compound & symmetry & system & theory & result \\
\hline
Na2BeF4 & Fddd & element: Na & a learned potential, harmonic, on a structure that the potential relaxed and DFT didn't & ratio of the lowest phonon gap's upper edge to its lower (1 if there is no gap) by a learned potential 1.07; zero-point energy by a learned potential 61.7 meV per atom; vibrational entropy at 298 K by a learned potential 158.2 J/(mol K); mean frequency of Na's vibrations by a learned potential 197 cm⁻¹; root-mean-square displacement of Na along one axis at 298 K by a learned potential 0.123 Å \\
hexagonal ZnTi3N2 & P6_3/mmc, no. 194 & element: Zn, at: M & a learned potential, harmonic, on a structure that the potential relaxed and DFT didn't & ratio of the lowest phonon gap's upper edge to its lower (1 if there is no gap) by a learned potential 1.36; zero-point energy by a learned potential 63.9 meV per atom; vibrational entropy at 298 K by a learned potential 117.0 J/(mol K); lowest phonon at M (negative if imaginary) by a learned potential 91 cm⁻¹; mean frequency of Zn's vibrations by a learned potential 126 cm⁻¹; root-mean-square displacement of Zn along one axis at 298 K by a learned potential 0.098 Å \\
tetragonal Cu3ZnO4 & P-4m2, no. 115 & - & PET-OMat, harmonic, on a structure that the potential relaxed and DFT didn't & ratio of the lowest phonon gap's upper edge to its lower (1 if there is no gap) by a learned potential 1; zero-point energy by a learned potential 54.8 meV per atom; vibrational entropy at 298 K by a learned potential 184.8 J/(mol K) \\
orthorhombic AuAl5Si4 & Pmm2, no. 25 & - & PET-MAD, harmonic, on a structure that the potential relaxed and DFT didn't & ratio of the lowest phonon gap's upper edge to its lower (1 if there is no gap) by a learned potential 1; zero-point energy by a learned potential 47.4 meV per atom; vibrational entropy at 298 K by a learned potential 248 J/(mol K) \\
Ag2AlSn3Ge3 & Pmma & - & PET-MAD, harmonic, on a structure that the potential relaxed and DFT didn't & ratio of the lowest phonon gap's upper edge to its lower (1 if there is no gap) by a learned potential 1; zero-point energy by a learned potential 26.3 meV per atom; vibrational entropy at 298 K by a learned potential 360.9 J/(mol K) \\
Pt2Ge3 & P63/mmc & - & PET-MAD, harmonic, on a structure that the potential relaxed and DFT didn't & ratio of the lowest phonon gap's upper edge to its lower (1 if there is no gap) by a learned potential 1; zero-point energy by a learned potential 24.7 meV per atom; vibrational entropy at 298 K by a learned potential 200.5 J/(mol K) \\
orthorhombic Nb4Ge3 & Pbam, no. 55 & - & PET-MAD, harmonic, on a structure that the potential relaxed and DFT didn't & ratio of the lowest phonon gap's upper edge to its lower (1 if there is no gap) by a learned potential 1; zero-point energy by a learned potential 33.8 meV per atom; vibrational entropy at 298 K by a learned potential 214.9 J/(mol K) \\
trigonal In2HfGeTe6 & P-3, no. 147 & - & PET-MAD, harmonic, on a structure that the potential relaxed and DFT didn't & ratio of the lowest phonon gap's upper edge to its lower (1 if there is no gap) by a learned potential 1.19; zero-point energy by a learned potential 20.4 meV per atom; vibrational entropy at 298 K by a learned potential 452 J/(mol K) \\